{"compound": "Ni2NbPO7", "space_group": "Cm, no. 8", "method": "r²SCAN", "remark": "not the ground state", "lowest optical phonon at the zone centre (negative if imaginary) [cm⁻¹]": 93.10}
{"compound": "C40 WSi2", "system": "uniaxially strained by +1.6% along [11-20]", "method": "PET-MAD-S 1.6 (machine-learned potential)", "lowest optical phonon at the zone centre (negative if imaginary) [cm⁻¹]": 145.7}
{"compound": "GaAl3N2P2", "space_group": "P3m1", "system": "+4.5% biaxial strain in the (0001) plane", "method": "PBEsol", "lowest optical phonon at the zone centre (negative if imaginary) [cm⁻¹]": 80.83}
{"compound": "intermetallic Nb3Ru2Mo", "space_group": "Amm2, no. 38", "method": "PBEsol", "lowest optical phonon at the zone centre (negative if imaginary) [cm⁻¹]": 121.5, "electron-phonon coupling constant λ": 0.642, "electrons' mean free path at 300 K [nm]": 3.723}
{"compound": "MgHgSn2P4 (magnesium mercury tin phosphide)", "space_group": "I-4, no. 82", "system": "uniaxially strained by +0.8% along [001]", "method": "MACE-MPA-0 (machine-learned potential)", "lowest optical phonon at the zone centre (negative if imaginary) [cm⁻¹]": 39.33}
{"compound": "In3AlPAs3", "space_group": "R3m, no. 160", "system": "+3% axial strain along [1-100] at fixed cross-section", "method": "HSE06", "lowest optical phonon at the zone centre (negative if imaginary) [cm⁻¹]": 40.56}
{"compound": "ZrSn2Se6 (zirconium tin selenide)", "space_group": "C2/m, no. 12", "method": "r²SCAN+D3(BJ)", "lowest optical phonon at the zone centre (negative if imaginary) [cm⁻¹]": 24.61}
{"compound": "marcasite-type RuN2", "method": "PBEsol", "lowest optical phonon at the zone centre (negative if imaginary) [cm⁻¹]": 196.5}